First-principles data

DFT (PBEsol) gives CaAuSi2 [P63/mmc] a lowest optical phonon frequency at Γ (imaginary shown as negative) of 35.93 cm^-1.
DFT (PBEsol) predicts that WYMgCaO₆ [Cm, No. 8] has a lowest optical phonon frequency at Γ (imaginary shown as negative) of 115.2 cm^-1.
DFT (r2SCAN) gives LaAcCs₂S₃O [Pm, No. 6] a lowest optical phonon frequency at Γ (imaginary shown as negative) of 37.32 cm^-1, an average high-frequency dielectric constant of 4.106 and a n∞ (orientational average) of 2.026.
DFT (PBEsol) gives AlZn₂LiO₄ [I4̄2m, No. 121] a lowest optical phonon frequency at Γ (imaginary shown as negative) of 152.6 cm^-1, an average high-frequency dielectric constant of 3.596, a n∞ (orientational average) of 1.897 and a refractive index difference ne − no of -0.003.
PET-OMAD-S (machine-learned potential) predicts that Sc₂TeS [P4/mmm, No. 123] has a lowest optical phonon frequency at Γ (imaginary shown as negative) of -34.92 cm^-1.
PET-OMat-S (machine-learned potential) gives Hg4SSe2Te [R3m] a lowest optical phonon frequency at Γ (imaginary shown as negative) of 18.84 cm^-1.
PET-MAD-S 1.6 (machine-learned potential) predicts that ThHfBr₈ [I4̄m2, No. 119] (on the lattice of HfThCl8) has a lowest optical phonon frequency at Γ (imaginary shown as negative) of -49.87 cm^-1.
PET-OMat-S (machine-learned potential) predicts that half-Heusler IrTiAs has a lowest optical phonon frequency at Γ (imaginary shown as negative) of 183.1 cm^-1, an average lattice thermal conductivity at room temperature of 22.02 W/(m·K) and an isotropic average of the lattice thermal conductivity tensor at room temperature in the absence of isotopic disorder of 22.34 W/(m·K).
DFT (r2SCAN) gives K2ThAu2Te4 [C2/m] a lowest optical phonon frequency at Γ (imaginary shown as negative) of 19.45 cm^-1.
DFT (PBEsol) predicts that AgK₂F₃ [Immm, No. 71] has a lowest optical phonon frequency at Γ (imaginary shown as negative) of 61.23 cm^-1, an average high-frequency dielectric constant of 2.535 and a n∞ (orientational average) of 1.592.
DFT (r2SCAN) gives Ti3Sn [Cmcm] a lowest optical phonon frequency at Γ (imaginary shown as negative) of 94.95 cm^-1.
DFT (PBEsol) gives MoFeIr2 [I-4m2] a lowest optical phonon frequency at Γ (imaginary shown as negative) of 127.2 cm^-1.